Calculated properties

Mg2HgZn2Se5 in R3m by DFT (PBEsol) => lowest optical phonon at the zone centre (negative if imaginary) 18.53 cm⁻¹
(10-10) AgTiS2 surface in P63/mmc by r2SCAN meta-GGA => work function 4.79 eV
Rb2LiBiF6 in Fm-3m by r2SCAN meta-GGA => volume 16.3 Å³/atom
Sc3ZrSb4 in Cmmm by r2SCAN+rVV10 => mean Bader basin volume (Sc) 12.2 Å³, mean Bader basin volume (Zr) 16.2 Å³, mean Bader basin volume (Sb) 36.7 Å³
zinc-blende InP in F-43m, Be on In's site next to Sn on In's site by HSE06 hybrid DFT => binding energy (positive if they attract) (Fermi level at the valence band's top) 0.28 eV, binding energy (positive if they attract) (Fermi level at mid-gap) 0.28 eV, binding energy (positive if they attract) (Fermi level at the conduction band's bottom) 0.28 eV, binding energy (positive if they attract) (between neutral defects) 1.63 eV
Y6As2Te3Se in C2/m by r2SCAN+rVV10 => electrons per atom (filled shells, Y 4d) 2.1, electrons per atom (filled shells, As 4s) 1.5, band centre from the Fermi level (filled shells, As 4s) -11.55 eV, electrons per atom (filled shells, As 4p) 3.9, band centre from the Fermi level (filled shells, As 4p) -3.48 eV, electrons per atom (filled shells, Te 5s) 1.6
NaEuB12 in Fm-3m by r2SCAN meta-GGA => absorption of a small sphere in water (400 to 700 nm) 6.0 μm²/μm³, absorption of a small sphere in water (700 to 1350 nm) 16 μm²/μm³
RhPt in R-3m by r2SCAN meta-GGA => energy of formation -0.01 eV/atom
CoPa2SnO8 in Cmmm by r2SCAN+U => sizes of spin moments (with spin-orbit coupling, Co) 2.61 μB
KLiCdSe2 in P3m1 by r2SCAN+rVV10 => mean Bader charge (K) 0.80 e, mean Bader charge (Li) 0.88 e, mean Bader charge (Cd) 0.73 e, mean Bader charge (Se) -1.21 e
Ba4Nb2O9 in P63/m, O vacancy, 12i site, fractional coordinates 0.11, 0.36, 0.61, growth regime where this defect forms most readily by r2SCAN with HSE06 band edges (remark: further charges may be stable) => formation energy with Fermi level in mid gap -1.13 eV
LaMg2Pd4Al in R-3m by r2SCAN meta-GGA => quadrupole coupling size (Mg) 5.47 MHz, highest NQR line (Mg) 1.64 MHz, field gradient Vzz (Al) -0.04 ×10²¹ V/m², field gradient's asymmetry (Al) 0.00, quadrupole coupling size (Al) 0.159 MHz, highest NQR line (Al) 0.048 MHz
Mg3In4 in I4/mmm by r2SCAN meta-GGA => reflectance (450 nm) 88 %, reflectance (550 nm) 88 %, reflectance (633 nm) 87 %, reflectance (650 nm) 87 %
Ca2SnN in Cmcm by r2SCAN meta-GGA => field gradient Vzz (Sn) -9.75 ×10²¹ V/m², field gradient's asymmetry (Sn) 0.62, field gradient Vzz (N) -0.98 ×10²¹ V/m², field gradient's asymmetry (N) 0.07, quadrupole coupling size (N) 0.486 MHz, highest NQR line (N) 0.373 MHz
ZnBeSe2 in Pna21, electrons by HSE06 with spin–orbit coupling => highest power factor over relaxation time (with a coefficient of at least 100 microvolt per K, 300 K) 17 ×10¹⁰ W/(m K² s)
Ba2Mg3AgSn4 in P-4m2 by r2SCAN meta-GGA => states at the Fermi level per eV per atom of its element (Ba 5d) 0.29, states at the Fermi level per eV per atom of its element (Ag 4d) 0.11, states at the Fermi level per eV per atom of its element (Sn 5s) 0.027, states at the Fermi level per eV per atom of its element (Sn 5p) 0.56
Ba2HFCl2 in P-4m2 by r2SCAN meta-GGA (remark: doubtful) => hole mass (harmonic mean over directions) 3.864 m_e
WO3 in Pnma by HSE06 hybrid DFT => calculated band gap 2.09 eV; vs observed: WO3 (P21/c): band gap = 2.6 eV
Mg2ZnS3 in Cc, 600 K by r2SCAN meta-GGA => frequency below which heat is carried (50%) 52 cm-1, frequency below which heat is carried (90%) 138 cm-1
Ti2VMo2 in R-3m by vdW-DF3-opt2 => calculated band gap 0.00 eV
MgAuGa in Pnma by r2SCAN meta-GGA => mean Bader basin volume (Mg) 6.4 Å³, mean Bader basin volume (Au) 30.4 Å³, mean Bader basin volume (Ga) 17.3 Å³
Ni0.875Sn0.125O in Fm-3m, random substitutional alloy by HSE06 hybrid DFT => calculated band gap 1.29 eV
K2S2O8 in P-1 by r2SCAN meta-GGA => hydrostatic bulk modulus 18.6 GPa
Sc4Ir2Si in R-3m by r2SCAN meta-GGA => states at the Fermi level per eV per atom of its element (Sc 3d) 0.51, states at the Fermi level per eV per atom of its element (Ir 5d) 0.10, states at the Fermi level per eV per atom of its element (Si 3p) 0.059
Nb2VRh in P4/mmm by DFT-LDA => lowest optical phonon at the zone centre (negative if imaginary) 127.2 cm⁻¹
Sn2OBrF in Cmme by r2SCAN shifted to the HSE06 gap => refractive index at long wavelengths 2.34, electronic permittivity 5.49, refractive index at 589 nm 2.49, birefringence at long wavelengths 0.057, birefringence at 589 nm 0.054, onset of direct absorption at 1 per μm 2.74 eV
BaSrIn2 in Pmm2 by r2SCAN meta-GGA (remark: metallic, and in good metals electrons carry most of the heat) => bulk over shear modulus 1.91, longitudinal sound speed 2.78 km/s, transverse sound speed 1.55 km/s, mean sound speed 1.72 km/s, Debye temperature 156 K, minimum lattice thermal conductivity 0.30 W/(m K)
Sn4SiS6 in Cc by r2SCAN+rVV10 => energy above hull 105 meV/atom, cohesive energy 3.86 eV/atom, density 3.83 g/cm³, formation energy with spin-orbit coupling -0.475 eV/atom
Ba2Ag3Sn6 in P-62m by r2SCAN meta-GGA => field gradient Vzz (Ba) -0.67 ×10²¹ V/m², field gradient's asymmetry (Ba) 0.00, quadrupole coupling size (Ba) 3.80 MHz, highest NQR line (Ba) 1.90 MHz, field gradient Vzz (Ag) 2.79 ×10²¹ V/m², field gradient's asymmetry (Ag) 0.89
Au(001) on TiO2-ended SrTiO3(001) (cubic perovskite structure) by r2SCAN+rVV10 (remark: this method failed a lab check: a work of adhesion's change between two substrates) => work of separation 0.92 J/m², work of adhesion (at most twice the metal's surface energy) 0.92 J/m², contact angle 110 degrees
Y8AuSb3Te4 in R-3m by r2SCAN+rVV10 => states at the Fermi level per eV per atom of its element (Y 4d) 0.64, states at the Fermi level per eV per atom of its element (Au 5d) 0.038, states at the Fermi level per eV per atom of its element (Sb 5s) 0.003, states at the Fermi level per eV per atom of its element (Sb 5p) 0.078, states at the Fermi level per eV per atom of its element (Te 5s) 0.004, states at the Fermi level per eV per atom of its element (Te 5p) 0.064
V2MoS5Te in P3m1, on the lattice of W2MoS5Te by N12 => density of states within about 0.2 eV of the Fermi level 0.510 states/eV per atom, spin polarisation near the Fermi level -38.83 %, largest spin moment on one atom 0.680 μB